Computed values

1. FeHf₂O₁₃Ta₃ (Cm, no. 8): PBE magnetic moment 0.00 μB/formula unit
2. Cs4Fe3AuAl3H18 (P-1): r2SCAN+rVV10 magnetic moment 0.00 μB per formula unit
3. GdSiBr (P-3m1): r2SCAN+rVV10 total spin moment 0.00 μB per formula unit
4. ZnSnP₂ (zinc tin phosphide) (Pmc2₁, no. 26): r²SCAN total magnetic moment 0.00 μB/formula unit
5. CuSn3O4 (I4mm): LDA net moment 0.00 μB/formula unit
6. tetragonal thorium diarsenide: r2SCAN+rVV10 net magnetic moment 0.00 μB per formula unit
7. DyIS (R3̄m, no. 166): PBE (remark: 4f moments left out) net moment per formula unit 0.00 μB
8. CuF₈KPd₂ (P1̄, no. 2): r²SCAN net magnetic moment 0.00 μB per formula unit
9. PdNi2Zn (P4/mmm): PBEsol+SOC (remark: another spin order may be lower) magnetic moment 1.09 μB per formula unit
10. Be₂CaP₂ (P3̄m1, no. 164): LAK magnetic moment per formula unit 0.00 μB
11. NaBiTi2O6 (I4mm): r²SCAN total magnetic moment 0.00 μB/formula unit
12. LiMgBN2 (I-4m2): HSE06 magnetic moment 0.00 μB per formula unit
13. Sb(PO4)F2 (P4/n): r²SCAN total magnetic moment per formula unit 0.00 μB
14. BaTi3O6 (P4/mmm): PBEsol (remark: another spin order may be lower) total spin moment per formula unit 1.68 μB
15. Fe₃Ni₂Pt (Cmmm, no. 65): LDA (remark: another spin order may be lower) total magnetic moment 9.71 μB per formula unit
16. SnSe₂ (tin diselenide) (P2₁/c, no. 14): HSE06+D3 magnetic moment per formula unit 0.00 μB
17. AlHoOSi (P4/nmm, no. 129): r²SCAN (remark: 4f moments left out) magnetic moment per formula unit 0.00 μB
18. Au₃C₃Sc₄Y₂ (C2/c, no. 15): r²SCAN total spin moment per formula unit 1.28 μB
19. Cd₂NiO₆Zn₃ (R3, no. 146): r²SCAN (remark: another spin order may be lower) magnetic moment 2.01 μB per formula unit
20. Co₄Si₄VZr (C2/m, no. 12): LDA net magnetic moment 0.00 μB/formula unit
21. AsBaMn₂N (I4mm, no. 107): v2-sregTM (remark: another spin order may be lower) total spin moment 2.85 μB per formula unit
22. Cr₄MgS₈ (F4̄3m, no. 216): r²SCAN total magnetization per formula unit 10.00 Bohr magnetons
23. As₄Mn₃O₁₆Zn₃ (P2₁/c, no. 14): r2SCAN+U magnetic moment 0.00 μB per formula unit
24. MnFe₂O₄ (manganese ferrite) (I2₁2₁2₁, no. 24): r2SCAN+U total magnetic moment per formula unit 0.00 μB